Calculated properties

Compound, Space group, Theory, Remark, Result
GaIn2Li4As, C2/m, MACE-MPA-0 (machine-learned potential), -, unit cell volume 286.6 Å³; number of formula units Z 2
Ga5NiIr6, Immm, GGA-PBEsol, -, volume of the unit cell 323.3 Å³; number of formula units Z 2
SnSSe, P63mc, LDA+SOC, -, unit cell volume (Z = 2) 132.1 Å³; volume per atom 22.01 Å³
RbBS2, R-3c, r²SCAN, -, volume of the unit cell (hexagonal axes) 1984 Å³; number of atoms in the cell 72
WHfS4, Pc, PET-MAD-S 1.6 (machine-learned potential), -, unit cell volume 226.5 Å³; number of atoms in the cell 12
Ir2TiZn, Fm-3m, DFT-LDA, -, unit cell volume (Z = 4) 218.3 Å³
Zr5TaRu4, P4/mmm, r²SCAN, -, volume of the conventional unit cell (Z = 1) 179.3 Å³; volume per atom 17.93 Å³
Ba8Ni3Pt, R-3m, GGA-PBEsol, -, unit cell volume (hexagonal axes) 1451 Å³; number of formula units Z 3
AgYTe2, R-3m, r2SCAN+rVV10, -, unit-cell volume (hexagonal axes) 346.4 Å³; number of atoms in the cell 12; volume per atom 28.87 Å³
Pd2Co3Fe2, C2/m, EAM (force field), -, volume of the unit cell (14 atoms) 174.4 Å³
Ga2Ag4Mg5, Pbam, r²SCAN, -, unit-cell volume 401.1 Å³; number of formula units Z 2
Cu7Zn2Al, Amm2, r²SCAN, -, cell volume V 240.6 Å³; number of atoms in the cell 20
PdNi, R-3m, r²SCAN, -, volume of the conventional unit cell (hexagonal axes) 155.7 Å³; number of atoms in the cell 12
PtSnTiSe6, Cm, PBE+D3(BJ), -, conventional cell volume 398.9 Å³; number of formula units Z 2; volume per atom 22.16 Å³
Al4YLaCa2Si4, C2/m, HSE, -, unit cell volume 525.6 Å³; number of atoms in the cell 24; volume per atom 21.90 Å³
NiFeMn, I4mm, GGA-PBE, not the ground state, conventional cell volume (6 atoms) 66.60 Å³; volume per atom 11.10 Å³